Simulation summary

According to r²SCAN, Al1 F4 Rb1 (No. 123) has a highest polar longitudinal frequency of 773 cm-1. According to r²SCAN, Cs1 N1 O3 Os1 (No. 62) (remark: has imaginary modes) has a highest polar longitudinal frequency of 1091 cm-1. According to r2SCAN+U and HSE06, As1 Ni2 O6 Sc1 (No. 146) has a highest polar longitudinal frequency of 738 cm-1. At the r²SCAN level, La₃Al₅O₁₂ garnet shows a highest polar longitudinal frequency of 798 cm-1. At the r2SCAN and r2SCAN+rVV10 level, P2 S6 Sb1 Tl1 (No. 4) shows a highest polar longitudinal frequency of 667 cm-1. According to r2SCAN and r2SCAN+rVV10, Au1 Bi1 K2 (No. 63) has a highest polar longitudinal frequency of 160 cm-1. According to r2SCAN and r2SCAN+rVV10, As2 K3 S8 Sm1 (No. 15) has a highest polar longitudinal frequency of 469 cm-1. At the r2SCAN and r2SCAN+rVV10 level, Rb1 S2 Sm1 (No. 166) shows a highest polar longitudinal frequency of 289 cm-1. At the r²SCAN level, α-NaFeO2-type SrHfN₂ (No. 166) shows a highest polar longitudinal frequency of 569 cm-1. According to PBEsol+U, Ca2FeReO6 (P21/c) has a highest polar longitudinal frequency of 678 cm-1. At the r²SCAN level, Ba1 F8 In2 (No. 12) shows a highest polar longitudinal frequency of 487 cm-1. According to r2SCAN and r2SCAN+rVV10, Ba1 Cd2 P2 (No. 164) has a highest polar longitudinal frequency of 284 cm-1. According to r²SCAN, O6 Sn2 Ti1 (No. 136) has a highest polar longitudinal frequency of 762 cm-1. According to r2SCAN and r2SCAN+rVV10, Ge1 Se4 Sr3 (No. 31) has a highest polar longitudinal frequency of 217 cm-1. At the r2SCAN+U and HSE06 level, Cr3 Na1 O8 (No. 12) shows a highest polar longitudinal frequency of 1066 cm-1. At the r²SCAN level, mullite-type PbAlO(BO₃) shows a highest polar longitudinal frequency of 1361 cm-1. According to r2SCAN and r2SCAN+rVV10, Br2 Hg3 Te2 (No. 199) has a highest polar longitudinal frequency of 183 cm-1. According to r2SCAN+U and HSE06, Mn1 O3 Te1 (No. 62) has a highest polar longitudinal frequency of 732 cm-1. According to r2SCAN and HSE06, α-AgSO₄ (No. 15) has a highest polar longitudinal frequency of 1184 cm-1. According to r2SCAN and r2SCAN+rVV10, Ga2TeSe2 (I41md) has a highest polar longitudinal frequency of 295 cm-1. According to r²SCAN, B1 O3 Sm1 (No. 2) has a highest polar longitudinal frequency of 1463 cm-1. At the r²SCAN level, Al1 Ga3 O6 (No. 2) shows a highest polar longitudinal frequency of 816 cm-1. According to r2SCAN+rVV10 and HSE06, Ag1 F12 Sb2 (No. 2) has a highest polar longitudinal frequency of 721 cm-1. According to r2SCAN+rVV10 and HSE06, NaMn(SCN)3·3H2O (P-3) has a highest polar longitudinal frequency of 3707 cm-1. According to r2SCAN and r2SCAN+rVV10, In2 S1 Se2 (No. 12) has a highest polar longitudinal frequency of 331 cm-1. At the r2SCAN and r2SCAN+rVV10 level, Bi3InSe6 (Cmc21) shows a highest polar longitudinal frequency of 235 cm-1. According to r2SCAN and HSE06, CuMoO4 (Cmcm) has a highest polar longitudinal frequency of 999 cm-1. At the r2SCAN and r2SCAN+rVV10 level, Se2 Tl1 Tm1 (No. 166) shows a highest polar longitudinal frequency of 202 cm-1. At the r2SCAN and r2SCAN+rVV10 level, As3 Rb2 (No. 69) shows a highest polar longitudinal frequency of 277 cm-1. At the r²SCAN level, Cs1 H3 Mg1 (No. 166) shows a highest polar longitudinal frequency of 1205 cm-1. According to r²SCAN, Ba3La2(CO3)5F2 (C2/m) has a highest polar longitudinal frequency of 1551 cm-1.